Computed values

When rubidium lanthanum tin bromide (RbLaSnBr₆) (#149) (+2% biaxial strain in the (11-20) plane) is calculated with r2SCAN, the lowest optical phonon at the zone centre (negative if imaginary) is 14.48 cm⁻¹, the mean electronic relative permittivity is 3.139 and the long-wavelength refractive index (mean over directions) is 1.772.

We ran PET-MAD-S 1.6 (machine-learned potential) on Au₂RbK₂CsP₂ (#6) (-1% biaxial strain in the (001) plane) and found that its lowest optical phonon at the zone centre (negative if imaginary) is 47.52 cm⁻¹.

We ran rVV10 on WSSe (#187) (+1.2% shear strain between [1-100] and [0001]) and found that its lowest optical phonon at the zone centre (negative if imaginary) is 22.27 cm⁻¹.

We ran PET-OMat-S (machine-learned potential) on TaCuGe (P63/mmc) and found that its lowest optical phonon at the zone centre (negative if imaginary) is -31.92 cm⁻¹.

We ran PBEsol on sodium lithium cadmium oxide (NaLiCdO₂) (#12) and found that its lowest optical phonon at the zone centre (negative if imaginary) is 47.57 cm⁻¹.

When ZnSc₂GeO₆ (#148) is calculated with SevenNet-0 (machine-learned potential), the lowest optical phonon at the zone centre (negative if imaginary) is 116.4 cm⁻¹.

When Cu2ZrTe3 (C2/m) (at 8 GPa) is calculated with r2SCAN, the lowest optical phonon at the zone centre (negative if imaginary) is 43.24 cm⁻¹.

When HgLi₂SiS₃Se (#8) is calculated with SevenNet-0 (machine-learned potential), the lowest optical phonon at the zone centre (negative if imaginary) is 44.21 cm⁻¹.